Computed values

Crystal, Symmetry, System, Method, Remark, Result
Fe (110)/litharge-structured SnO (001) stack, -, -, r²SCAN+rVV10, this method failed a lab check: a work of adhesion's change between two substrates, work of separation 1.67 J/m²; work of adhesion (at most twice the metal's surface energy) 1.67 J/m²; contact angle 114 degrees
Cs8Na2In2OS7, P1, -, "derived from HSE06, and from the study of self-trapping (r²SCAN+rVV10, with the carrier's self-interaction removed), with any spin-orbit correction", -, "calculated band gap, with any spin-orbit shift, less the depth of the self-trapped hole's level 2.30 eV"
La3MoN5(101) slab, I4/mcm, "top layer half a plane of N, then La", r²SCAN, -, calculated gap at face 1.00 eV
Sc2SeS2, Immm, free holes, r²SCAN + spin-orbit coupling, -, Seebeck coefficient at 600 K (doping 1e+18 per cm³) 607 μV/K; Seebeck coefficient at 600 K (doping 1e+19 per cm³) 412 μV/K; Seebeck coefficient at 600 K (doping 1e+20 per cm³) 238 μV/K; Seebeck coefficient at 600 K (doping 1e+21 per cm³) 104 μV/K
Sc2Se3, C2/c, "(010) surface, ending in ScSe2 over Sc2Se2", r²SCAN, -, tensile surface stress averaged over directions -0.4 N/m
Co2AlGe, P4/mmm, -, GAM, -, lowest optical phonon at the zone centre (negative if imaginary) 162.7 cm⁻¹
ordered ZnIn0.5Ga1.5, C2/m, -, r²SCAN, -, colour CIELAB (L*) 91; colour CIELAB (a*) 0.00; colour CIELAB (b*) 1; colour CIELAB (C*) 1
Ba2InGaO5, Imma, K on Ba's site, r²SCAN with HSE06 band edges, further charges may be stable, emission width at 300 K (electron capture at charge 0) 0.54 eV
YNbPt2Sn2, Pmn21, free holes, HSE06 + spin-orbit coupling, -, Seebeck coefficient at 300 K (doping 1e+18 per cm³) 550 μV/K; Seebeck coefficient at 300 K (doping 1e+19 per cm³) 352 μV/K; Seebeck coefficient at 300 K (doping 1e+20 per cm³) 161 μV/K; Seebeck coefficient at 300 K (doping 1e+21 per cm³) 35 μV/K
TaW, Cm, -, r²SCAN, "metallic, and in good metals electrons carry most of the heat", electronic thermal conductivity by Wiedemann Franz at 300 K 82 W/(m K); bulk over shear modulus 3.01; longitudinal sound speed 4.52 km/s; transverse sound speed 2.17 km/s; mean sound speed 2.44 km/s; Debye temperature 283 K; minimum lattice thermal conductivity 0.75 W/(m K)
Ag3PdBr6Cl2, C2/m, -, r²SCAN+rVV10, -, reflectance (450 nm) 20 %; reflectance (550 nm) 19 %; reflectance (633 nm) 29 %; reflectance (650 nm) 31 %
HfTi2Fe9, R-3m, -, r²SCAN, -, plasma frequency 3.18 eV; rms Fermi velocity 3.73 ×10⁵ m/s; resistivity times mean free path 19.1 ×10⁻¹⁶ Ω m²; lowest plasma frequency 2.77 eV; highest plasma frequency 3.36 eV; resistivity times mean free path along best axis 17.1 ×10⁻¹⁶ Ω m²
Sc2AlN3, Cm, -, r²SCAN, -, hole mass (harmonic mean over directions) 0.438 m_e
MgZnHf4In6, C2/m, -, SevenNet-0 (machine-learned potential), -, shear modulus (Hill average) 15.93 GPa; Young's modulus (Hill average) 45.00 GPa; highest zone-centre vibration of the computed cell 220.0 cm⁻¹; Poisson's ratio (Hill average) 0.412; longitudinal speed of sound in a polycrystal 3.319 km/s; transverse speed of sound in a polycrystal 1.283 km/s
BaScV2O8, P-3m1, -, r²SCAN, -, plasma frequency 1.09 eV; rms Fermi velocity 1.30 ×10⁵ m/s; resistivity times mean free path 56.9 ×10⁻¹⁶ Ω m²; lowest plasma frequency 0.79 eV; highest plasma frequency 1.21 eV; resistivity times mean free path along best axis 47.6 ×10⁻¹⁶ Ω m²
YCoGe2, Cmcm, -, r²SCAN, -, shear modulus 45 GPa; Young's modulus 119 GPa
PtCoO2 (0001)/SrSiO3 (10-1), -, -, r²SCAN+rVV10, this method failed a lab check: work of separation, work of separation 1.26 J/m²
YTixFe1−xO3 (x = 0.75), Pnma, random solid solution, r²SCAN+U, -, mixing energy -32.5 meV/atom; interaction parameter -0.868 eV per shared site; net spin moment 0.00 μB/atom; density 5.35 g/cm³; volume above Vegard's law 0.5 %
Rh3CuIn4, I4/mmm, -, r²SCAN, -, mean Bader basin volume (Rh) 18.4 Å³; mean Bader basin volume (Cu) 14.0 Å³; mean Bader basin volume (In) 15.8 Å³
Mg6RuTe2, P-62m, -, r²SCAN, -, formation energy -0.39 eV/atom
KPdF5(100) slab, P212121, -, r²SCAN, -, surface energy 0.15 J/m2
MgSnGe2O6, R3, "Bi substituting for Ge (site 2 of 2), 1 in 8", WC, doubtful: it includes the strain energy of another functional's geometry, substitution energy 2.14 eV
ZrGaSi2, I4/mmm, -, PBEsol, -, volume 15.8 Å³/atom
HP3-SiS2, -, at a temperature of 600 K, r²SCAN, -, frequency below which heat is carried (50%) 75 cm-1; frequency below which heat is carried (90%) 195 cm-1